DFT results

We ran r2SCAN+rVV10 with HSE06 band edges on a Li-for-Cd substitution in Mg3CdTe4 in No. 115 (remark: further charges may be stable) and found that its E(-/0) - E_VBM is 0.62 eV and its E_CBM - E(-/0) is 2.15 eV.
When a missing O atom in Ga3VO7 in No. 160 (crystallographic site 9b, atomic coordinates (0.2, 0.8, 0.77)) is calculated with r2SCAN with HSE06 band edges (remark: further charges may be stable; The perfect crystal gains by a distortion that a defect or a carrier set off in another calculation, so it is probably unstable at 0 K, and these numbers are for the undistorted form), the E(+/2+) - E_VBM is 3.36 eV, the E_CBM - E(+/2+) is 1.64 eV, the E(0/+) - E_VBM is 4.15 eV and the E_CBM - E(0/+) is 0.85 eV.
When interstitial S in Bi2In4S9 in No. 165 is calculated with r2SCAN with HSE06 band edges (remark: further charges may be stable), the E(2+/4+) - E_VBM is 0.18 eV, the E_CBM - E(2+/4+) is 1.77 eV, the E(0/2+) - E_VBM is 0.65 eV, the E_CBM - E(0/2+) is 1.30 eV, the E(2-/0) - E_VBM is 1.67 eV and the E_CBM - E(2-/0) is 0.28 eV.
We ran r2SCAN+rVV10 with HSE06 band edges on interstitial S in AcBi3S6 in P21/m (remark: further charges may be stable) and found that its E(2-/0) - E_VBM is 1.55 eV and its E_CBM - E(2-/0) is 0.48 eV.
We ran HSE06 on a F-for-O substitution in Sr2Zn2O2SeS in No. 156 (1c site (2/3, 1/3, 0.94)) (remark: further charges may be stable) and found that its E(-/+) - E_VBM is 3.04 eV and its E_CBM - E(-/+) is 0.06 eV.
When a missing Cd atom in CdAlAsSe in No. 160 is calculated with r2SCAN+rVV10 with HSE06 band edges (remark: further charges may be stable), the E(2-/-) - E_VBM is 1.23 eV and the E_CBM - E(2-/-) is 0.78 eV.
When a N-for-O substitution next to a Nb-for-Zr substitution in monoclinic ZrO2 is calculated with r2SCAN (remark: N_O–Nb_Zr(+6) may not be converged; N_O–Nb_Zr(+5) may not be converged), the E(5+/6+) - E_VBM is 0.12 eV.
When a Tl-for-Pb substitution in Na2PbI4 in No. 65 is calculated with r2SCAN+rVV10 with HSE06 band edges, the E(-/0) - E_VBM is 1.26 eV and the E_CBM - E(-/0) is 2.31 eV.